Calculated properties

According to r2SCAN with spin–orbit coupling, conduction electrons in AuNSr2 (space group Cmcm) (remark: The undoped crystal's own electrons and holes change the coefficient by 10 μV/K or more up to 10²⁰ per cm³ at 300 K, up to 10²⁰ at 600 K and up to 10²⁰ at 900 K, and the second set's often at heavier doping and lower temperature too. Those values hang on the gap, and on giving electrons and holes the same relaxation time. r2SCAN can close a real gap) has a thermoelectric power at 900 K and a carrier density of 1e+18 cm⁻³ of -50 uV/K, a thermoelectric power at 900 K and a carrier density of 1e+19 cm⁻³ of -51 uV/K, a thermoelectric power at 900 K and a carrier density of 1e+20 cm⁻³ of -64 uV/K and a thermoelectric power at 900 K and a carrier density of 1e+21 cm⁻³ of -60 uV/K.